First-principles data

## SrMgAl2Sn (#44)
r²SCAN results
D(EF): 0.29 per eV per atom

## TiNbPd2 (Pmmm)
r²SCAN results
D(EF): 0.72 per eV per atom

## WPt2 (Immm)
r²SCAN results
D(EF): 0.55 per eV per atom

## SnTeI6 (#12)
r²SCAN+rVV10 results
D(EF): 0.042 per eV per atom

## La2Al3Ge (#187)
r²SCAN results
D(EF): 0.42 per eV per atom

## La2Pt2Te (P4/mbm)
r²SCAN+rVV10 results
D(EF): 0.30 per eV per atom

## Ni5Pt7 (#47)
r²SCAN results
D(EF): 1.00 per eV per atom

## Pa2N2Po (I4/mmm)
r²SCAN results
D(EF): 0.83 per eV per atom

## Ca2RhIr3Ge4 (#115)
r²SCAN results
D(EF): 0.41 per eV per atom

## Y4ScS7 (#8)
r²SCAN results
D(EF): 0.12 per eV per atom

## NdRh2P2 (#129)
r²SCAN results
D(EF): 0.45 per eV per atom

## ErNiGe3 (Cmmm)
r²SCAN results
D(EF): 0.25 per eV per atom

## Mg2PtCu (#123)
r²SCAN results
D(EF): 0.33 per eV per atom

## Eu3Ga2 (C2/c)
r²SCAN results
D(EF): 0.84 per eV per atom

## simple hexagonal graphite (carbon)
r²SCAN+rVV10 results
D(EF): 0.015 per eV per atom

## Y2As (#63)
r²SCAN+rVV10 results
D(EF): 0.64 per eV per atom

## Mg8RhGe2 (#12)
r²SCAN results
D(EF): 0.21 per eV per atom

## Sc8SiSe4S3 (#166)
r²SCAN results
D(EF): 0.45 per eV per atom

## MoFeGaC (#164)
r²SCAN results
D(EF): 0.44 per eV per atom

## Ti4Rh3Pd (#51)
r²SCAN results
D(EF): 0.81 per eV per atom

## La3Pd2Ga3 (#189)
r²SCAN results
D(EF): 0.74 per eV per atom

## Ni2Co3O8 (#2)
r²SCAN+U results
D(EF): 0.074 per eV per atom

## AuCr4Se8 (#216)
r²SCAN results
D(EF): 0.46 per eV per atom

## BaPt2SbAs (#11)
r²SCAN results
D(EF): 0.49 per eV per atom

## Sc2AuAl2 (#127)
r²SCAN results
D(EF): 0.64 per eV per atom

## SrAu5In2 (#71)
r²SCAN results
D(EF): 0.30 per eV per atom

## NiPd5Ga2 (Pbam)
r²SCAN results
D(EF): 0.48 per eV per atom

## YIrSn (#62)
r²SCAN results
D(EF): 0.47 per eV per atom

## La2Pt3Ga4Al (#115)
r²SCAN results
D(EF): 0.55 per eV per atom

## Zr3Co2NiAl3 (#189)
r²SCAN results
D(EF): 0.52 per eV per atom

## NiPdP (#129)
r²SCAN results
D(EF): 0.61 per eV per atom

## Ca3Cu4Ga2 (#12)
r²SCAN results
D(EF): 0.53 per eV per atom